Computed values

- BiKTeO$_6$ (No. 149): DFT (r2SCAN) unit cell volume (Z = 1) 150.6 Å³
- InAl$_3$Zn$_2$Si$_2$N$_8$ (No. 5): SevenNet-0+D3(BJ) (machine-learned potential) unit cell volume 352.2 Å³, number of formula units Z 2
- AuLiF$_6$ (No. 148): DFT (r2SCAN) unit cell volume (hexagonal axes) 291.4 Å³, number of formula units Z 3
- TaMoN2 (P-3m1): DFT (r2SCAN) unit cell volume 41.64 Å³, number of formula units Z 1
- MgTiPdIn (F-43m): DFT (LDA) unit cell volume (16 atoms) 267.6 Å³
- AlMn$_4$Nb (No. 216): MS-B86bl (remark: doubtful) unit cell volume 299.6 Å³, number of atoms in the cell 24, volume per atom 12.48 Å³
- Ta$_2$O$_5$ (No. 59): r²SCAN+rVV10 unit cell volume (Z = 2) 192.3 Å³, volume per atom 13.74 Å³
- Ru$_5$Nb$_2$Ta (No. 55): PET-MAD-S 1.6 (machine-learned potential) unit cell volume (Z = 2) 244.8 Å³, volume per atom 15.30 Å³
- PbAgOBr (No. 129): rVV10 unit cell volume 214.8 Å³, number of atoms in the cell 8
- Bi$_2$SnTe$_4$ (No. 119): DFT (LDA) unit cell volume 470.1 Å³, number of formula units Z 2
- PbTe (No. 194): DFT-PBEsol unit cell volume 135.8 Å³, number of formula units Z 2
- Cs2RhVS4 (Fddd): r²SCAN+rVV10 unit cell volume 1864 Å³, number of formula units Z 8, volume per atom 29.12 Å³
- Hg3STe2 (Imm2): DFT-PBEsol unit cell volume (Z = 2) 374.1 Å³, volume per atom 31.18 Å³
- AlScO$_3$ perovskite: r²SCAN, at 300 K with vibrations unit cell volume 187.8 Å³, number of atoms in the cell 20
- HfZrTi2Nb2N6 (Amm2): DFT (r2SCAN) unit cell volume 259.5 Å³, number of formula units Z 2
- RbCoFeF6 (P-1): r²SCAN+U unit cell volume (18 atoms) 280.6 Å³
- MoSiC$_2$ (No. 156): DFT (r2SCAN) unit cell volume 46.48 Å³, number of formula units Z 1
- Bi$_4$P$_4$Te$_3$S (No. 6): DFT-PBEsol unit cell volume 308.9 Å³, number of formula units Z 1
- C$_5$H$_9$N$_9$ (No. 11): r²SCAN+rVV10 unit cell volume (46 atoms) 393.3 Å³
- NaGaTe2 (R-3m): DFT (LDA) unit cell volume (hexagonal axes, 12 atoms) 311.3 Å³
- Ga$_4$In$_2$Li (No. 69): DFT (r2SCAN) unit cell volume (Z = 8) 1152 Å³
- SiGe3 (P-4m2): DFT-PBE unit cell volume (4 atoms) 91.25 Å³
- PbK$_2$GeBr$_6$ (No. 146): MS-B86bl unit cell volume (hexagonal axes) 1228 Å³, number of atoms in the cell 30, volume per atom 40.93 Å³
- Ba$_6$N$_2$PSb (No. 123): PET-OMat-S (machine-learned potential) unit cell volume (10 atoms) 333.5 Å³